With r²SCAN+rVV10, we obtain for Au(111) (Fm-3m) on top of HfO$_{2}$(110) (Pca2$_{1}$), coincidence cell 3 (remark: this method failed a lab check: work of separation) a W$_{sep}$ of 1.10 J/m².
When Ni3S2 (R32) is measured, the formation enthalpy is -47.5 kcal/mol, or -0.412 eV/atom (298 K, H2-H2S equilibrium). Calculations on Ni3S2 in R32 with r²SCAN+rVV10 yield a ΔE$_{f}$ of -0.4 eV/atom.